DFT results

Pr$_3$MnBi$_5$ (P6$_3$/mcm, no. 193) by r2SCAN+rVV10 => average Bader volume of Pr 22.9 Å3, average Bader volume of Mn 15.1 Å3, average Bader volume of Bi 35.7 Å3
Sc$_8$C$_3$O (R-3m, no. 166) by r²SCAN => elastic constant C$_{11}$ 225 GPa, elastic constant C$_{12}$ 57.5 GPa, elastic constant C$_{13}$ 28.1 GPa, elastic constant C$_{33}$ 177 GPa, elastic constant C$_{44}$ 35.9 GPa, elastic constant C$_{14}$ 12.2 GPa